Hf2CO (P4/mmm)
functional: MACE-MPA-0 (machine-learned potential)
shear modulus (Hill average): 127.9 GPa
Young's modulus (Hill average): 328.4 GPa
elastic constant C11: 435.5 GPa
elastic constant C12: 185.9 GPa
elastic constant C13: 127.7 GPa
elastic constant C33: 531.2 GPa

magnesium lead mercury selenide (MgPbHg6Se8) (No. 6)
functional: PET-OMat-S (machine-learned potential)
shear modulus (Hill average): 8.88 GPa
Young's modulus (Hill average): 24.78 GPa
Poisson's ratio (Hill average): 0.395
longitudinal speed of sound in a polycrystal: 2.735 km/s
transverse speed of sound in a polycrystal: 1.141 km/s
elastic Debye temperature: 121.8 K

calcium zinc oxide (CaZn3O4) (No. 166)
functional: MACE-MPA-0+D3(BJ) (machine-learned potential)
shear modulus (Hill average): 54.73 GPa
Young's modulus (Hill average): 147.3 GPa
elastic constant C11: 242.7 GPa
elastic constant C12: 128.4 GPa
elastic constant C13: 107.6 GPa
elastic constant C33: 262.9 GPa

cesium mercury chloride (Cs2HgCl) (No. 63)
functional: DFT-PBEsol
shear modulus (Hill average): 3.76 GPa
Young's modulus (Hill average): 9.82 GPa
Poisson's ratio (Hill average): 0.306
longitudinal speed of sound in a polycrystal: 1.709 km/s
transverse speed of sound in a polycrystal: 0.903 km/s
elastic Debye temperature: 84.38 K

Ta6W5Mo intermetallic (No. 71)
functional: EAM (force field)
shear modulus (Hill average): 100.7 GPa
Young's modulus (Hill average): 264.7 GPa
Poisson's ratio (Hill average): 0.315
longitudinal speed of sound in a polycrystal: 4.634 km/s
transverse speed of sound in a polycrystal: 2.409 km/s
elastic Debye temperature: 313.7 K

CdHg4Se3Te2 (No. 44)
functional: DFT-PBEsol
shear modulus (Hill average): 13.84 GPa
Young's modulus (Hill average): 37.82 GPa
Poisson's ratio (Hill average): 0.366
longitudinal speed of sound in a polycrystal: 2.947 km/s
transverse speed of sound in a polycrystal: 1.354 km/s
elastic Debye temperature: 144.7 K

MgHgZn2TeSe3 (No. 9)
functional: PET-OMAD-S+D3(BJ) (machine-learned potential)
shear modulus (Hill average): 17.71 GPa
Young's modulus (Hill average): 48.01 GPa
highest zone-centre vibration of the computed cell: 312.2 cm⁻¹
energy relative to the Cm order with 67% unlike pairs: -1.584 meV/atom
Poisson's ratio (Hill average): 0.355
longitudinal speed of sound in a polycrystal: 3.654 km/s

Al2In2NAsSb2 (No. 42)
functional: MACE-MPA-0 (machine-learned potential)
remark: doubtful: it relaxed to a cell whose proportions differ from the given one's by over 8%
shear modulus (Hill average): 18.09 GPa
Young's modulus (Hill average): 49.48 GPa
Poisson's ratio (Hill average): 0.367
longitudinal speed of sound in a polycrystal: 4.077 km/s
transverse speed of sound in a polycrystal: 1.867 km/s
elastic Debye temperature: 215.3 K

Li2BaGeO4 (I-42m)
functional: DFT-PBEsol
shear modulus (Hill average): 35.39 GPa
Young's modulus (Hill average): 92.99 GPa
elastic constant C11: 139.2 GPa
elastic constant C12: 66.01 GPa
elastic constant C13: 57.20 GPa

Ca3PtO4 (I4/mmm)
functional: DFT-PBEsol
shear modulus (Hill average): 35.57 GPa
Young's modulus (Hill average): 96.99 GPa
elastic constant C11: 323.2 GPa
elastic constant C12: 153.9 GPa
elastic constant C13: 13.04 GPa

potassium barium scandium oxide (KBaSc2O6) (No. 123)
functional: MACE-MPA-0 (machine-learned potential)
shear modulus (Hill average): 34.50 GPa
Young's modulus (Hill average): 93.18 GPa
Poisson's ratio (Hill average): 0.350
longitudinal speed of sound in a polycrystal: 6.111 km/s
transverse speed of sound in a polycrystal: 2.932 km/s
elastic Debye temperature: 398.0 K

W2Co3Ag3 intermetallic (No. 38)
functional: PET-OMat-S (machine-learned potential)
shear modulus (Hill average): 21.97 GPa
Young's modulus (Hill average): 62.73 GPa
Poisson's ratio (Hill average): 0.427
longitudinal speed of sound in a polycrystal: 3.773 km/s
transverse speed of sound in a polycrystal: 1.344 km/s
elastic Debye temperature: 185.1 K

nickel cobalt boride (NiCo3B2) (No. 42)
functional: PET-OMat-S (machine-learned potential)
shear modulus (Hill average): 111.9 GPa
Young's modulus (Hill average): 293.7 GPa
Poisson's ratio (Hill average): 0.312
longitudinal speed of sound in a polycrystal: 7.061 km/s
transverse speed of sound in a polycrystal: 3.691 km/s
elastic Debye temperature: 598.6 K

LiZnCdGaSe4 (No. 82)
functional: DFT-r2SCAN
shear modulus (Hill average): 20.72 GPa
Young's modulus (Hill average): 54.40 GPa
highest zone-centre vibration of the computed cell: 333.7 cm⁻¹
energy of mixing from LiZn2GaSe4 and LiCd2GaSe4 in the I-42m structure: -0.772 meV/atom
Poisson's ratio (Hill average): 0.313
longitudinal speed of sound in a polycrystal: 3.965 km/s

K9NTe3 (No. 221)
functional: PET-MAD-S 1.6 (machine-learned potential)
shear modulus (Hill average): 7.85 GPa
Young's modulus (Hill average): 20.33 GPa
elastic constant C11: 27.97 GPa
elastic constant C12: 10.77 GPa
elastic constant C44: 7.39 GPa
Poisson's ratio (Hill average): 0.295

Li6AsO5I (No. 216)
functional: vdW-DF2
shear modulus (Hill average): 34.01 GPa
Young's modulus (Hill average): 84.16 GPa
elastic constant C11: 94.16 GPa
elastic constant C12: 32.96 GPa
elastic constant C44: 36.50 GPa

radium platinum chloride (RaPtCl6) (No. 166)
functional: BEEF-vdW
shear modulus (Hill average): 7.63 GPa
Young's modulus (Hill average): 19.89 GPa
elastic constant C11: 18.08 GPa
elastic constant C12: 10.55 GPa
elastic constant C13: 14.50 GPa

LaCo2SiGe (No. 107)
functional: PET-OMat-S (machine-learned potential)
shear modulus (Hill average): 62.19 GPa
Young's modulus (Hill average): 156.4 GPa
elastic constant C11: 196.4 GPa
elastic constant C12: 64.33 GPa
elastic constant C13: 82.99 GPa
elastic constant C33: 126.6 GPa

indium niobium vanadium oxide (In2NbVO8) (No. 38), 1/1 superlattice
functional: PET-OMAD-S (machine-learned potential)
shear modulus (Hill average): 37.40 GPa
Young's modulus (Hill average): 96.17 GPa
highest zone-centre vibration of the computed cell: 902.8 cm⁻¹
Poisson's ratio (Hill average): 0.286
longitudinal speed of sound in a polycrystal: 5.046 km/s
transverse speed of sound in a polycrystal: 2.764 km/s

Ba6ZnAu intermetallic (No. 139)
functional: PET-MAD-S 1.6 (machine-learned potential)
shear modulus (Hill average): 7.14 GPa
Young's modulus (Hill average): 18.31 GPa
elastic constant C11: 20.64 GPa
elastic constant C12: 15.42 GPa
elastic constant C13: 8.26 GPa
elastic constant C33: 21.98 GPa

Ca3PIBr2 (No. 123)
functional: SevenNet-0 (machine-learned potential)
shear modulus (Hill average): 19.95 GPa
Young's modulus (Hill average): 51.54 GPa
elastic constant C11: 88.14 GPa
elastic constant C12: 14.43 GPa
elastic constant C13: 18.49 GPa
elastic constant C33: 92.00 GPa

lithium scandium arsenide (Li3ScAs2) (No. 164)
functional: PET-MAD-S 1.6 (machine-learned potential)
shear modulus (Hill average): 46.96 GPa
Young's modulus (Hill average): 111.1 GPa
elastic constant C11: 128.8 GPa
elastic constant C12: 33.04 GPa
elastic constant C13: 22.38 GPa
elastic constant C33: 115.1 GPa

MnPt5 intermetallic (No. 65)
functional: PET-OMat-S (machine-learned potential)
shear modulus (Hill average): 62.19 GPa
Young's modulus (Hill average): 168.3 GPa
Poisson's ratio (Hill average): 0.353
longitudinal speed of sound in a polycrystal: 3.835 km/s
transverse speed of sound in a polycrystal: 1.828 km/s
elastic Debye temperature: 246.5 K

vanadium iridium germanide (VIrGe) (No. 111)
functional: PET-OMat-S (machine-learned potential)
shear modulus (Hill average): 58.84 GPa
Young's modulus (Hill average): 159.1 GPa
elastic constant C11: 249.9 GPa
elastic constant C12: 142.2 GPa
elastic constant C13: 147.7 GPa
elastic constant C33: 241.4 GPa